Simulation summary

## WNi6Rh2 in C2/m
r²SCAN results
magnitude of ms(Ni) with SOC: 0.56 μ_B
magnitude of ms(Rh) with SOC: 0.21 μ_B
net spin magnetisation including spin-orbit coupling: 3.29 μB per formula unit

## chalcopyrite cadmium tin arsenide, -1% (100) biaxial strain
HSE06 results
calculated Eg: 0.30 eV
measured: unstrained CdSnAs2 (chalcopyrite, I-42d): band gap 0.26 eV

## orthorhombic LaMoO₃ in Pnma
r²SCAN results
maximum magnetic moment on an individual atom: 1.46 μ_B
spontaneous magnetization: 0.00 T
FM stabilisation energy against the most favourable competing order: -213 meV per magnetic atom

## orthorhombic Ni₂GeSi in Pmn2₁, neutral Ge vacancy (V_{Ge}), μ_Ge at the Ge-rich limit
r²SCAN results
E_f: 1.49 eV

## trigonal FrRbSeO₃ in P3̄m1
r²SCAN results
EFG tensor eigenvalue Vzz for Fr: 9.05 ×10²¹ V/m²
asymmetry parameter η of the Fr EFG tensor: 0.00
EFG tensor eigenvalue Vzz for Se: -32.5 ×10²¹ V/m²
asymmetry parameter η of the Se EFG tensor: 0.00
EFG tensor eigenvalue Vzz for O: 13.5 ×10²¹ V/m²
asymmetry parameter η of the O EFG tensor: 0.06

## tetragonal trimolybdenum phosphide (Mo₃P) in I4̄2m
r²SCAN results
EFG tensor eigenvalue Vzz for P: 2.54 ×10²¹ V/m²
asymmetry parameter η of the P EFG tensor: 0.37

## monoclinic TiIrAu in C2/m
r²SCAN results
small-sphere absorption in water over the 400–700 nm range: 9.8 μm²/μm³
small-sphere absorption in water over the 700–1350 nm range: 3.7 μm²/μm³

## BaInIO6 in P312
r²SCAN results
average Bader volume of Ba: 26.3 Å^3
average Bader volume of In: 12.1 Å^3
average Bader volume of I: 8.5 Å^3
average Bader volume of O: 16.2 Å^3

## IrSi(101) [Pnma] on MgO(100) [Fm3̄m]
r²SCAN+rVV10 with HSE06 band edges results
remark: this method failed a lab check: a barrier's change between two metals on one substrate
electron Schottky barrier: 3.49 eV
hole Schottky barrier: 3.21 eV

## La2MgGaN in P4/mmm
r²SCAN results
bare plasma frequency ωpl: 2.26 eV
root-mean-square Fermi velocity: 4.12 ×10⁵ m/s
electrical resistivity times electron MFP: 41.6 ×10⁻¹⁶ Ω m²
minimum plasma frequency: 2.09 eV
ħω_p (max): 2.56 eV
product of resistivity and electron mean free path along the most favourable axis: 34.7 ×10⁻¹⁶ Ω m²

## CaMgSe2 in R-3m
r²SCAN results
incompressibility: 58 GPa

## triclinic Mo₂Se₃Te in P1̄, P1̄-ordered, unlike-pair fraction 46%
r²SCAN+D3(BJ) results
formation enthalpy: -0.53 eV per atom